Computed values

| compound | symmetry | method | result |
|---|---|---|---|
| Ti6IrCu | I4/mmm | r2SCAN meta-GGA | unit cell volume 254.1 Å³; number of atoms in the cell 16 |
| Ni2CrSe4 | Imma | r2SCAN meta-GGA | unit cell volume 523.9 Å³; number of formula units Z 4 |
| monoclinic Pb₂HgSn₃Se₆ | C2/m, no. 12 | r2SCAN meta-GGA | unit cell volume (24 atoms) 676.2 Å³; volume per atom 28.17 Å³ |
| orthorhombic Al₃B₃As₄P₂ | Amm2, no. 38 | PBE+D3(BJ) | unit cell volume (24 atoms) 478.0 Å³ |
| BiSe2 | P63/mmc | GFN1-xTB (tight binding) | unit cell volume 142.8 Å³; number of formula units Z 2 |
| rhombohedral ZnBe₃Te₄ | R3m, no. 160 | r2SCAN+rVV10 | unit cell volume (hexagonal axes, 24 atoms) 571.7 Å³ |
| DyGa3 | R-3m | r2SCAN meta-GGA | unit cell volume (hexagonal axes) 906.7 Å³; number of formula units Z 12 |
| cubic RbAu | Pm3̄m, no. 221 | r2SCAN+rVV10 | unit cell volume 65.96 Å³; number of atoms in the cell 2 |